Simulation summary

## Mo-Nb-Ru-Co compound MoNbRu4Co2 (space group Pmm2, No. 25)
SevenNet-0 (machine-learned potential) results
unit cell volume (8 atoms): 111.0 Å³

## Zn2SiO4 (space group I-42m)
r2SCAN results
unit cell volume: 172.7 Å³
number of atoms in the cell: 14

## indium (space group I4_1/amd, No. 141)
PET-MAD-S 1.6 (machine-learned potential) results
unit cell volume: 107.6 Å³
number of atoms in the cell: 4

## spinel Rh2MgO4
r²SCAN+rVV10 results
unit cell volume: 619.4 Å³
number of formula units Z: 8
volume per atom: 11.06 Å³

## ZrHfGe2O8 (space group I-4m2, No. 119)
PBE results
unit cell volume (24 atoms): 286.2 Å³

## niobium technetium antimonide NbTc2Sb (space group Fm-3m, No. 225)
r2SCAN results
unit cell volume (16 atoms): 259.2 Å³

## SnGa4As2Se (space group I-42m, No. 121)
r2SCAN results
unit cell volume (Z = 2): 396.5 Å³

## Hf-Mn-Pd compound HfMn3Pd12 (space group P4/mmm, No. 123)
r2SCAN results
unit cell volume (Z = 1): 241.8 Å³

## Zn2SiSe4 (space group P-42m, No. 111)
r²SCAN+rVV10 results
unit cell volume (7 atoms): 161.3 Å³

## Sc2S3 (space group Immm)
PBEsol results
unit cell volume (Z = 2): 207.9 Å³

## silver zirconium tin selenide Ag6ZrSnSe8 (space group Amm2, No. 38)
PET-OMat-S (machine-learned potential) results
unit cell volume (Z = 2): 892.4 Å³
volume per atom: 27.89 Å³

## Sr2CuTeF3 (space group P4/nmm)
r2SCAN results
unit cell volume (Z = 2): 262.8 Å³